Formula & Space group & Theory & Result \\
\hline
C$_{24}$H$_{24}$O$_{18}$Yb$_{2}$ & #2 & r²SCAN+rVV10 & G 9.2 GPa; elastic modulus 25.0 GPa; Poisson coefficient 0.36; mass density 2.38 g/cm^3; incompressibility K 21.8 GPa; universal elastic anisotropy (A$_{U}$) 6.4 \\
CaLaNiGa & #38 & DFT-r2SCAN & G 15.4 GPa; elastic modulus 41.6 GPa; Poisson coefficient 0.35; mass density 5.17 g/cm^3; incompressibility K 45.3 GPa; universal elastic anisotropy (A$_{U}$) 1.1 \\
Sr$_{3}$Lu$_{4}$O$_{9}$ & #155 & DFT-r2SCAN & G 57 GPa; elastic modulus 150 GPa \\
CaCo$_{2}$GeP & #107 & DFT-r2SCAN & G 75.3 GPa; elastic modulus 181 GPa; Poisson coefficient 0.20; mass density 5.79 g/cm^3; incompressibility K 98.4 GPa; universal elastic anisotropy (A$_{U}$) 0.41 \\
MgSb$_{3}$ & #229 & r²SCAN+rVV10 & G 17 GPa; elastic modulus 45 GPa \\
Ti$_{3}$Cu$_{4}$Ga$_{4}$ & #71 & DFT-r2SCAN & G 77.9 GPa; elastic modulus 196 GPa; Poisson coefficient 0.26; mass density 7.21 g/cm^3; incompressibility K 132 GPa; universal elastic anisotropy (A$_{U}$) 0.06 \\
Sc3InS6 & R3 & DFT-r2SCAN & G 35 GPa; elastic modulus 92 GPa \\
PrCu3ScTc3O12 & R-3 & r²SCAN+U+rVV10 & G 101 GPa; elastic modulus 264 GPa \\
Fe$_{4}$InSb$_{12}$ & #204 & DFT-r2SCAN & G 52.1 GPa; elastic modulus 126 GPa; Poisson coefficient 0.21; mass density 7.56 g/cm^3; incompressibility K 72.7 GPa; universal elastic anisotropy (A$_{U}$) 0.31 \\
PtCu$_{4}$Au$_{3}$ & #139 & DFT-r2SCAN & G 51.0 GPa; elastic modulus 139 GPa; Poisson coefficient 0.36; mass density 15.2 g/cm^3; incompressibility K 171 GPa; universal elastic anisotropy (A$_{U}$) 1.0 \\
Ta$_{2}$VO$_{6}$ & #12 & r²SCAN+U & G 64.0 GPa; elastic modulus 164 GPa; Poisson coefficient 0.28; mass density 7.48 g/cm^3; incompressibility K 119 GPa; universal elastic anisotropy (A$_{U}$) 0.85 \\
NiAs-type ScTe & P63/mmc & DFT-r2SCAN & G 37 GPa; elastic modulus 95 GPa \\
ZrNiBC & P4/nmm & DFT-r2SCAN & G 121 GPa; elastic modulus 309 GPa; Poisson coefficient 0.27; mass density 6.73 g/cm^3; incompressibility K 227 GPa; universal elastic anisotropy (A$_{U}$) 0.31 \\
Ni$_{5}$CuZn$_{3}$ & #107 & DFT-r2SCAN & G 63 GPa; elastic modulus 168 GPa \\
WNi$_{6}$Ag & #123 & DFT-r2SCAN & G 94.3 GPa; elastic modulus 247 GPa; Poisson coefficient 0.31; mass density 11.3 g/cm^3; incompressibility K 216 GPa; universal elastic anisotropy (A$_{U}$) 0.61 \\
HfTa2B4 & Immm & DFT-r2SCAN & G 237 GPa; elastic modulus 556 GPa; Poisson coefficient 0.17; mass density 13 g/cm^3; incompressibility K 284 GPa; universal elastic anisotropy (A$_{U}$) 0.12 \\